Simulation summary

HfZrO4 (space group I-4m2)
functional: PET-MAD-S 1.6 (machine-learned potential)
cell volume: 170.6 Å³
number of atoms in the cell: 12

LaTiO2Te (space group P4/mmm)
functional: PET-OMAD-S (machine-learned potential)
unit cell volume: 91.63 Å³
number of formula units Z: 1

TaAl8 (space group I4/mmm, #139)
functional: HISS+SOC
unit cell volume (18 atoms): 290.3 Å³

NbSi2 (niobium disilicide) (space group P21/m, #11)
functional: MACE-MPA-0 (machine-learned potential)
cell volume (Z = 2): 89.49 Å³

HfV (space group Pm-3m, #221)
functional: PET-OMat-S (machine-learned potential)
cell volume (2 atoms): 36.74 Å³

ZrNbMo4S12 (space group Cm, #8)
functional: PBE+D3(BJ)
unit cell volume (36 atoms): 640.6 Å³

NaPo (space group P4/mmm, #123)
functional: r²SCAN+rVV10
cell volume V: 59.84 Å³
number of formula units Z: 1

ScRhCuSi (space group F-43m, #216)
functional: LAK
cell volume: 235.3 Å³
number of atoms in the cell: 16

BeAu4O6 (space group R-3m, #166)
functional: PBE
unit cell volume (hexagonal axes): 504.0 Å³
number of formula units Z: 3

Cu5(NH3)4(CN)6 (space group P21/c)
functional: r²SCAN+rVV10
cell volume V: 686.4 Å³
number of formula units Z: 2

SnS2 (stannic sulfide) (space group Fd-3m, #227)
functional: LDA
conventional cell volume (Z = 16): 1071 Å³

SiGe2N4 (space group I-42d, #122)
functional: PBEsol
unit-cell volume (28 atoms): 299.6 Å³